DFT results

We ran PBEsol on L12 LuPd$_3$ and found that its electronic density of states near the Fermi level (within about 0.2 eV) is 0.645 states/eV per atom, its mean Fermi velocity ⟨v$_F$⟩ is 3.867 10⁵ m/s, its G$_{VRH}$ is 67.42 GPa, its polycrystalline Young's modulus (Hill) is 177.0 GPa, its elastic stiffness constant C$_{11}$ is 216.5 GPa and its elastic stiffness constant C$_{12}$ is 128.0 GPa.
We ran r²SCAN on W$_2$Ir$_5$Pt (Amm2, No. 38) and found that its spectral reflectance R(λ) at 450 nm is 59 %, its spectral reflectance R(λ) at 550 nm is 58 %, its spectral reflectance R(λ) at 633 nm is 55 % and its spectral reflectance R(λ) at 650 nm is 55 %.
When Y3Ga2Sn2 (Immm) is calculated with r²SCAN, the average net Bader charge per Y atom is 1.55 e, the average net Bader charge per Ga atom is -0.89 e and the average net Bader charge per Sn atom is -1.43 e.
We ran PET-MAD-S 1.6 (machine-learned potential) on TiRu3Al2 (Cmmm) and found that its incompressibility is 193 GPa.
We ran WC on a Si atom occupying a Ga lattice site (next to 1 Ga, 1 S and 2 Te) in a sheet of Ga$_2$TeS (1 in 16) (remark: doubtful) and found that its electron work function is 3.76 eV.
We ran r²SCAN on Ba$_2$PtZn$_7$ (P-4m2, No. 115) and found that its average volume per atom is 21.6 A^3/atom.
We ran r²SCAN on Hg4As2O7 (Pnma) and found that its calculated direct band gap is 1.68 eV and its calculated electronic band gap E$_g$ with SOC included is 1.69 eV.
We ran MACE-MPA-0 (machine-learned potential) on LiHfNO (Pmmn) (remark: doubtful: the cell is unstable against strain in DFT) and found that its G$_{VRH}$ is 90.96 GPa, its polycrystalline Young's modulus (Hill) is 226.8 GPa, its Poisson's ratio (Hill) is 0.247, its v$_L$ (polycrystal) is 5.705 km s⁻¹, its S-wave velocity of the polycrystalline material is 3.307 km s⁻¹ and its elastic Debye temperature θ$_D$ is 495.1 K.
We ran r2SCAN with HSE06 band edges on a B atom occupying a Ge lattice site in CaMgGe (Pnma, No. 62) (in the growth that favours it most) and found that its ΔE$_f$(q = 0) with the Fermi energy at the VBM is 1.74 eV and its ΔE$_f$(q = -1) with the Fermi energy at the VBM is 1.74 eV.
When La$_2$Ni$_2$Ge (C2/c, No. 15) is calculated with r²SCAN, the number of electrons in occupied 5d states per La atom is 2.3, the occupied La 5d band centre relative to E$_F$ is -2.45 eV, the number of electrons in occupied 4f states per La atom is 0.2, the occupied La 4f band centre relative to E$_F$ is -1.70 eV, the number of electrons in occupied 3d states per Ni atom is 8.9 and the occupied Ni 3d band centre relative to E$_F$ is -1.96 eV.
We ran r²SCAN on chalcopyrite CuBSe2 (I-42d) (+1% biaxial strain in the (100) plane) and found that its calculated E$_{gap}$ is 1.79 eV.
We ran r2SCAN+U on silver chromite (P2/c, No. 13) (at 300 K) and found that its cubic anharmonicity of the forces at classical thermal amplitudes as a percentage of the harmonic term is 16, its four-phonon percentage of the total scattering rate of heat-carrying phonons is 17 and its percentage of κ$_{lat}$ carried by phonon coherences is 0.00.